DFT results

## CaGa2Se4 (I422), Ca_Ga defect
r²SCAN+rVV10 with HSE06 band edges results
no-phonon line energy for electron trapping by the defect in charge state 0: 1.37 eV
Franck–Condon shift for electron capture at charge 0: 0.48 eV
average phonon energy ⟨ħω⟩ for electron trapping at a defect of charge 0: 19 meV
lower-bound Huang-Rhys factor for capture of an electron by the defect with charge 0: 25.8
classical barrier for nonradiative electron capture in the 0 charge state: 0.41 eV
peak photon energy emitted if electron capture by the 0 charge state is radiative: 0.89 eV

## SrSc2F8 (C2/m), Sc on Sr's site
r²SCAN with HSE06 band edges results
remark: further charges may be stable
ZPL for capture of a valence-band hole (initial charge state 0): 6.73 eV

## GaInS3 (Cmc21), Mg_In defect
r²SCAN+rVV10 with HSE06 band edges results
remark: further charges may be stable
no-phonon line energy for electron trapping by the defect in charge state 0: 2.16 eV
Franck–Condon shift for electron capture at charge 0: 0.51 eV
average phonon energy ⟨ħω⟩ for electron trapping at a defect of charge 0: 28 meV
lower-bound Huang-Rhys factor for capture of an electron by the defect with charge 0: 18.2
classical barrier for nonradiative electron capture in the 0 charge state: 1.34 eV
peak photon energy emitted if electron capture by the 0 charge state is radiative: 1.65 eV

## CaMgP2O7 (P-1), Ca vacancy
r²SCAN with HSE06 band edges results
no-phonon line energy for electron trapping by the defect in charge state -1: 4.83 eV
Franck–Condon shift for electron capture at charge -1: 1.58 eV
average phonon energy ⟨ħω⟩ for electron trapping at a defect of charge -1: 85 meV
lower-bound Huang-Rhys factor for capture of an electron by the defect with charge -1: 18.6
classical barrier for nonradiative electron capture in the -1 charge state: 1.67 eV
peak photon energy emitted if electron capture by the -1 charge state is radiative: 3.25 eV

## Mg6SnO8 (Fm-3m), Mg on Sn's site
r²SCAN with HSE06 band edges results
remark: further charges may be stable; The perfect crystal gains by a distortion that a defect or a carrier set off in another calculation, so it is probably unstable at 0 K, and these numbers are for the undistorted form
no-phonon line energy for electron trapping by the defect in charge state -1: 2.98 eV
Franck–Condon shift for electron capture at charge -1: 1.22 eV
average phonon energy ⟨ħω⟩ for electron trapping at a defect of charge -1: 65 meV
lower-bound Huang-Rhys factor for capture of an electron by the defect with charge -1: 18.8
classical barrier for nonradiative electron capture in the -1 charge state: 0.64 eV
peak photon energy emitted if electron capture by the -1 charge state is radiative: 1.76 eV

## FOY (Pnma), Ni_Y defect
r²SCAN with HSE06 band edges results
no-phonon line energy for electron trapping by the defect in charge state 0: 4.16 eV
Franck–Condon shift for electron capture at charge 0: 1.40 eV
average phonon energy ⟨ħω⟩ for electron trapping at a defect of charge 0: 72 meV
lower-bound Huang-Rhys factor for capture of an electron by the defect with charge 0: 19.4
classical barrier for nonradiative electron capture in the 0 charge state: 1.35 eV
peak photon energy emitted if electron capture by the 0 charge state is radiative: 2.75 eV

## BaS4SnZn (Fdd2), Zn_Sn defect, on the 16b lattice site at 0.07, 0.38, 0.29
r²SCAN+rVV10 with HSE06 band edges results
remark: further charges may be stable
no-phonon line energy for electron trapping by the defect in charge state -1: 1.56 eV
Franck–Condon shift for electron capture at charge -1: 0.72 eV
average phonon energy ⟨ħω⟩ for electron trapping at a defect of charge -1: 26 meV
lower-bound Huang-Rhys factor for capture of an electron by the defect with charge -1: 28.1
classical barrier for nonradiative electron capture in the -1 charge state: 0.24 eV
peak photon energy emitted if electron capture by the -1 charge state is radiative: 0.84 eV

## BaCuFSe (P4/nmm), H_i defect
r²SCAN with HSE06 band edges results
ZPL for capture of a valence-band hole (initial charge state -1): 1.34 eV
E_rel (h⁺ capture at q = -1): 0.63 eV
Eem (radiative h⁺ capture, initial charge -1): 0.72 eV
photoluminescence linewidth at 300 K for recombination of a valence-band hole with the defect in charge state -1: 0.46 eV

## ordered Ba0.25Sr0.75O (Cmmm), vanadium replacing Sr, on the 2b lattice site at 0.5, 0, 0
r²SCAN with HSE06 band edges results
no-phonon line energy for electron trapping by the defect in charge state +3: 2.26 eV
Franck–Condon shift for electron capture at charge +3: 1.33 eV
average phonon energy ⟨ħω⟩ for electron trapping at a defect of charge +3: 75 meV
lower-bound Huang-Rhys factor for capture of an electron by the defect with charge +3: 17.7

## Li2HPO3·H2O (P21/c), V_H defect, 4e (0.08, 0.74, 0.25)
r²SCAN+rVV10 with HSE06 band edges results
no-phonon line energy for electron trapping by the defect in charge state 0: 5.67 eV
Franck–Condon shift for electron capture at charge 0: 2.16 eV
peak photon energy emitted if electron capture by the 0 charge state is radiative: 3.50 eV
emission bandwidth at 300 K for electron capture by a center of charge 0: 1.02 eV

## B3O9RbZn4 (P2/c), V_Zn defect, Wyckoff site 4g, x = 0.49, y = 0.15, z = 0.12
r²SCAN with HSE06 band edges results
remark: further charges may be stable
no-phonon line energy for electron trapping by the defect in charge state -1: 2.29 eV
Franck–Condon shift for electron capture at charge -1: 1.24 eV
average phonon energy ⟨ħω⟩ for electron trapping at a defect of charge -1: 84 meV
lower-bound Huang-Rhys factor for capture of an electron by the defect with charge -1: 14.8
classical barrier for nonradiative electron capture in the -1 charge state: 0.22 eV
peak photon energy emitted if electron capture by the -1 charge state is radiative: 1.05 eV

## F3Y (P63/m), H_i defect
r²SCAN with HSE06 band edges results
ZPL for capture of a valence-band hole (initial charge state 0): 6.60 eV
E_rel (h⁺ capture at q = 0): 4.92 eV
Eem (radiative h⁺ capture, initial charge 0): 1.68 eV
photoluminescence linewidth at 300 K for recombination of a valence-band hole with the defect in charge state 0: 1.22 eV

## ordered Mg0.5Zn0.5O (P3m1), V_O defect, Wyckoff position 1a (0, 0, 0.61)
r²SCAN with HSE06 band edges results
remark: further charges may be stable
ZPL for capture of a valence-band hole (initial charge state 0): 1.87 eV
E_rel (h⁺ capture at q = 0): 1.08 eV
average vibrational quantum for hole capture by a center of charge 0: 33 meV
lower-bound estimate of the Huang–Rhys parameter S for hole trapping in charge state 0: 32.9
classical NMP hole-capture barrier (initial charge state 0): 0.15 eV
Eem (radiative h⁺ capture, initial charge 0): 0.80 eV

## BaF12Sb2 (P-1), H_i defect
r²SCAN+rVV10 with HSE06 band edges results
ZPL for capture of a valence-band hole (initial charge state 0): 5.28 eV
E_rel (h⁺ capture at q = 0): 2.23 eV
average vibrational quantum for hole capture by a center of charge 0: 55 meV
lower-bound estimate of the Huang–Rhys parameter S for hole trapping in charge state 0: 40.8
classical NMP hole-capture barrier (initial charge state 0): 1.05 eV
Eem (radiative h⁺ capture, initial charge 0): 3.05 eV

## orthorhombic GeS (Pnma), O on S's site
r²SCAN+rVV10 with HSE06 band edges results
ZPL for capture of a valence-band hole (initial charge state -2): 1.30 eV
E_rel (h⁺ capture at q = -2): 0.57 eV
average vibrational quantum for hole capture by a center of charge -2: 15 meV
lower-bound estimate of the Huang–Rhys parameter S for hole trapping in charge state -2: 37.3
classical NMP hole-capture barrier (initial charge state -2): 0.24 eV
Eem (radiative h⁺ capture, initial charge -2): 0.74 eV

## GeO6Ta2 (Cc), V_O defect, Wyckoff position 4a (0.42, 0.42, 0.08)
r²SCAN with HSE06 band edges results
ZPL for capture of a valence-band hole (initial charge state +1): 2.10 eV
E_rel (h⁺ capture at q = +1): 1.37 eV
average vibrational quantum for hole capture by a center of charge +1: 39 meV
classical NMP hole-capture barrier (initial charge state +1): 0.10 eV
Eem (radiative h⁺ capture, initial charge +1): 0.73 eV
photoluminescence linewidth at 300 K for recombination of a valence-band hole with the defect in charge state +1: 0.68 eV

## Al2MoO6 (P42/mnm), V_O defect, on the 8j site with fractional coordinates 0.3, 0.3, 0.33
r²SCAN with HSE06 band edges results
remark: further charges may be stable
ZPL for capture of a valence-band hole (initial charge state +1): 1.77 eV
E_rel (h⁺ capture at q = +1): 1.05 eV
average vibrational quantum for hole capture by a center of charge +1: 69 meV
lower-bound estimate of the Huang–Rhys parameter S for hole trapping in charge state +1: 15.1
classical NMP hole-capture barrier (initial charge state +1): 0.12 eV
Eem (radiative h⁺ capture, initial charge +1): 0.72 eV

## chalcopyrite-type GeP2Zn, Ge_Zn defect
r²SCAN with HSE06 band edges results
ZPL for capture of a valence-band hole (initial charge state +1): 1.09 eV
E_rel (h⁺ capture at q = +1): 0.28 eV
average vibrational quantum for hole capture by a center of charge +1: 34 meV
lower-bound estimate of the Huang–Rhys parameter S for hole trapping in charge state +1: 8.1
classical NMP hole-capture barrier (initial charge state +1): 0.60 eV
Eem (radiative h⁺ capture, initial charge +1): 0.81 eV

## I3O9Tl2 (P-1), N_O defect, Wyckoff position 2i (0.47, 0.62, 0.81)
r²SCAN with HSE06 band edges results
remark: further charges may be stable
ZPL for capture of a valence-band hole (initial charge state -1): 1.63 eV
E_rel (h⁺ capture at q = -1): 0.81 eV
average vibrational quantum for hole capture by a center of charge -1: 55 meV
classical NMP hole-capture barrier (initial charge state -1): 0.21 eV
Eem (radiative h⁺ capture, initial charge -1): 0.82 eV
photoluminescence linewidth at 300 K for recombination of a valence-band hole with the defect in charge state -1: 0.56 eV

## Sr3Te2S (I4/mmm), S vacancy
r²SCAN+rVV10 with HSE06 band edges results
remark: further charges may be stable
no-phonon line energy for electron trapping by the defect in charge state +2: 1.29 eV
Franck–Condon shift for electron capture at charge +2: 0.47 eV
average phonon energy ⟨ħω⟩ for electron trapping at a defect of charge +2: 16 meV
lower-bound Huang-Rhys factor for capture of an electron by the defect with charge +2: 29.1
classical barrier for nonradiative electron capture in the +2 charge state: 0.37 eV
peak photon energy emitted if electron capture by the +2 charge state is radiative: 0.83 eV

## O4ScV (Cmcm), vanadium antisite on the Sc site
r²SCAN with HSE06 band edges results
remark: further charges may be stable
ZPL for capture of a valence-band hole (initial charge state 0): 2.66 eV
E_rel (h⁺ capture at q = 0): 0.72 eV
average vibrational quantum for hole capture by a center of charge 0: 93 meV
lower-bound estimate of the Huang–Rhys parameter S for hole trapping in charge state 0: 7.7
classical NMP hole-capture barrier (initial charge state 0): 1.32 eV
Eem (radiative h⁺ capture, initial charge 0): 1.95 eV

## ordered Hf0.75Ti0.25O2 (P-1), Cl_O defect, Wyckoff position 2i (0.43, 0.66, 0.92)
hybrid DFT (HSE06) results
remark: further charges may be stable
ZPL for capture of a valence-band hole (initial charge state 0): 3.52 eV
E_rel (h⁺ capture at q = 0): 0.98 eV
average vibrational quantum for hole capture by a center of charge 0: 75 meV
lower-bound estimate of the Huang–Rhys parameter S for hole trapping in charge state 0: 13.0
classical NMP hole-capture barrier (initial charge state 0): 1.64 eV
Eem (radiative h⁺ capture, initial charge 0): 2.54 eV

## AgBaLaSSe2 (Cmcm), N_S defect
r²SCAN+rVV10 with HSE06 band edges results
no-phonon line energy for electron trapping by the defect in charge state 0: 1.86 eV
Franck–Condon shift for electron capture at charge 0: 0.63 eV
average phonon energy ⟨ħω⟩ for electron trapping at a defect of charge 0: 17 meV
lower-bound Huang-Rhys factor for capture of an electron by the defect with charge 0: 36.7
classical barrier for nonradiative electron capture in the 0 charge state: 0.60 eV
peak photon energy emitted if electron capture by the 0 charge state is radiative: 1.23 eV

## Cu2MgSe3SiTe (Cm), V_Te defect
r²SCAN with HSE06 band edges results
remark: further charges may be stable
no-phonon line energy for electron trapping by the defect in charge state +1: 1.36 eV
Franck–Condon shift for electron capture at charge +1: 0.64 eV
peak photon energy emitted if electron capture by the +1 charge state is radiative: 0.71 eV
emission bandwidth at 300 K for electron capture by a center of charge +1: 0.45 eV

## MgZn3Se4 (I-42m), Se on Zn's site, site 2b at 0 0 0.5
r²SCAN with HSE06 band edges results
ZPL for capture of a valence-band hole (initial charge state -1): 1.85 eV
E_rel (h⁺ capture at q = -1): 0.87 eV
Eem (radiative h⁺ capture, initial charge -1): 0.98 eV
photoluminescence linewidth at 300 K for recombination of a valence-band hole with the defect in charge state -1: 0.51 eV

## ordered Hg0.5Zn0.5S (Cm), V_Zn defect, Wyckoff position 2a (0.75, 0, 0.24)
r²SCAN with HSE06 band edges results
remark: further charges may be stable
ZPL for capture of a valence-band hole (initial charge state +1): 0.82 eV
classical NMP hole-capture barrier (initial charge state +1): 0.01 eV

## Fr2O12W3Zr (C2), Al_Zr defect
r²SCAN with HSE06 band edges results
remark: further charges may be stable
no-phonon line energy for electron trapping by the defect in charge state 0: 3.35 eV

## 2H-WS2 (P63/mmc), interstitial C
r²SCAN+rVV10 with HSE06 band edges results
no-phonon line energy for electron trapping by the defect in charge state 0: 0.95 eV
Franck–Condon shift for electron capture at charge 0: 0.50 eV
average phonon energy ⟨ħω⟩ for electron trapping at a defect of charge 0: 24 meV
lower-bound Huang-Rhys factor for capture of an electron by the defect with charge 0: 21.2
classical barrier for nonradiative electron capture in the 0 charge state: 0.10 eV
peak photon energy emitted if electron capture by the 0 charge state is radiative: 0.45 eV

## As4Ga2MgSi (I-42m), vanadium replacing Mg
r²SCAN with HSE06 band edges results
remark: further charges may be stable
ZPL for capture of a valence-band hole (initial charge state 0): 0.88 eV
E_rel (h⁺ capture at q = 0): 0.21 eV
average vibrational quantum for hole capture by a center of charge 0: 22 meV
lower-bound estimate of the Huang–Rhys parameter S for hole trapping in charge state 0: 9.5
classical NMP hole-capture barrier (initial charge state 0): 0.54 eV
Eem (radiative h⁺ capture, initial charge 0): 0.67 eV

## ZrW2O8 (P213), interstitial H
r²SCAN with HSE06 band edges results
ZPL for capture of a valence-band hole (initial charge state 0): 4.10 eV
E_rel (h⁺ capture at q = 0): 0.79 eV
average vibrational quantum for hole capture by a center of charge 0: 99 meV
lower-bound estimate of the Huang–Rhys parameter S for hole trapping in charge state 0: 8.0
classical NMP hole-capture barrier (initial charge state 0): 3.44 eV
Eem (radiative h⁺ capture, initial charge 0): 3.31 eV

## NaSi (C2/c), P_Si defect, 8f site at (0.06, 0.2, 0.69)
r²SCAN with HSE06 band edges results
ZPL for capture of a valence-band hole (initial charge state 0): 1.07 eV
E_rel (h⁺ capture at q = 0): 0.93 eV
average vibrational quantum for hole capture by a center of charge 0: 21 meV
lower-bound estimate of the Huang–Rhys parameter S for hole trapping in charge state 0: 43.6
classical NMP hole-capture barrier (initial charge state 0): 0.01 eV

## O3SnTi (P21/m), Nb_Ti defect
r²SCAN+rVV10 with HSE06 band edges results
ZPL for capture of a valence-band hole (initial charge state 0): 2.20 eV
E_rel (h⁺ capture at q = 0): 0.82 eV
average vibrational quantum for hole capture by a center of charge 0: 70 meV
lower-bound estimate of the Huang–Rhys parameter S for hole trapping in charge state 0: 11.8
classical NMP hole-capture barrier (initial charge state 0): 0.58 eV
Eem (radiative h⁺ capture, initial charge 0): 1.38 eV